Task: estimate the DFT-r2SCAN result for Hg$_2$Nb$_2$O$_7$ (Fd-3m) (remark: has imaginary modes; without LO-TO splitting).
Answer: top optical phonon 872 cm⁻¹

When unstrained CoFe (Pm-3m) is measured, the ordered moment is 2.9 μB (for Fe, ordered alloy, neutron diffraction and magnetometer).
Task: estimate the DFT-HSE06 result for B2 CoFe (Pm-3m) (+4.5% biaxial strain parallel to (110), zero out-of-plane strain).
Answer: density of states within about 0.2 eV of the Fermi level 0.133 states/eV per atom, spin polarisation near the Fermi level 82.58 % and largest spin moment on one atom 3.363 μB

Q: What does r2SCAN with HSE06 band edges give for silicon replacing gallium (Si$_{\mathrm{Ga}}$) in wurtz-stannite AgCd$_2$GaS$_4$ (optimal growth conditions for forming the defect) (remark: further charges may be stable)?
A: The formation energy with Fermi level at valence band top (charge +1) is -0.99 eV and the formation energy with Fermi level at valence band top (charge 0) is 1.20 eV.

Q: What does DFT-r2SCAN give for Sc$_3$Pd$_{12}$Sb (P4/mmm)?
A: The energy of formation is -0.75 eV per atom.